When Ca3Sb2P (space group P63) is calculated with r2SCAN+D4, the conventional cell volume (Z = 2) is 354.4 Å³. When Nb₂MoAl (space group Pm-3m, #221) is calculated with PET-MAD-S 1.6 (machine-learned potential), the conventional cell volume is 268.5 Å³ and the number of formula units Z is 4. We ran HSE on MoCo4Ga3 (space group P4/mmm) and found that its conventional cell volume is 93.13 Å³ and its number of formula units Z is 1. We ran GGA-PBEsol on GeTe2 (space group Fdd2) and found that its conventional cell volume is 2537 Å³ and its number of formula units Z is 24. When CsTcI6 (space group R-3m) is calculated with PET-MAD-S 1.6 (machine-learned potential), the conventional cell volume (hexagonal axes) is 1033 Å³ and the number of formula units Z is 3. When W₃TeO₁₂ (space group P1, #1) is calculated with r2SCAN+U, the conventional cell volume (Z = 1) is 201.9 Å³. When Ho2Th (space group R-3m) is calculated with r²SCAN, the conventional cell volume (hexagonal axes) is 281.0 Å³, the number of atoms in the cell is 9 and the volume per atom is 31.22 Å³. We ran LDA on ordered ReS₀.₅Se₀.₅Te (space group P3m1, #156) and found that its conventional cell volume (6 atoms) is 123.9 Å³. We ran GGA-PBEsol on ordered Ta₀.₅Nb₂.₅W₂Mo₂ (space group Amm2, #38) and found that its conventional cell volume is 455.5 Å³ and its number of atoms in the cell is 28. When CuPtNiAl₃ (space group Amm2, #38) is calculated with PET-OMat-S (machine-learned potential), the conventional cell volume (Z = 2) is 160.6 Å³. We ran GGA-PBEsol on CdMgSe₂ (space group Cmc2₁, #36) and found that its conventional cell volume is 405.2 Å³, its number of formula units Z is 4 and its volume per atom is 25.32 Å³. When NaRhS2 (space group P-3m1) is calculated with HSE, the conventional cell volume is 70.76 Å³ and the number of formula units Z is 1. When HfMoN2 (space group P-6m2) is calculated with GGA-PBE, the conventional cell volume (4 atoms) is 44.13 Å³ and the volume per atom is 11.03 Å³. When CoGaGe (space group P4/nmm) is calculated with LDA (remark: doubtful), the conventional cell volume (Z = 2) is 81.75 Å³ and the volume per atom is 13.63 Å³. We ran r²SCAN on TiWN₂ (space group Pc, #7) and found that its conventional cell volume is 78.24 Å³ and its number of atoms in the cell is 8. When Sc₆Se₅S (space group P-62m, #189) is calculated with HSE, the conventional cell volume is 239.8 Å³ and the number of atoms in the cell is 12. We ran r2SCAN+D3(BJ) on W₂MoC₂Si (space group Cm, #8) and found that its conventional cell volume is 142.1 Å³ and its number of formula units Z is 2. When LiCuAg₂Cl₄ (space group I-42m, #121) is calculated with GGA-PBEsol, the conventional cell volume (Z = 2) is 357.2 Å³. When MgSc₂B₆ (space group P6/mmm, #191) is calculated with r²SCAN, the conventional cell volume (Z = 1) is 89.00 Å³. When tungsten carbide (space group P6₃mc, #186) is calculated with GGA-PBEsol, the conventional cell volume is 149.9 Å³, the number of formula units Z is 6 and the volume per atom is 12.49 Å³. When Ag8Al2P (space group C2/m) is calculated with r²SCAN, the conventional cell volume (Z = 2) is 389.0 Å³. When Cd₃Be₃S₅Te (space group P3m1, #156) is calculated with GGA-PBEsol, the conventional cell volume is 245.2 Å³ and the number of atoms in the cell is 12. We ran GGA-PBE on cobalt aluminide (space group P2₁3, #198) and found that its conventional cell volume is 96.89 Å³ and its number of atoms in the cell is 8. We ran r2SCAN+U on Ac₂AlTiO₆ (space group R-3, #148) and found that its conventional cell volume (hexagonal axes) is 368.7 Å³ and its number of atoms in the cell is 30.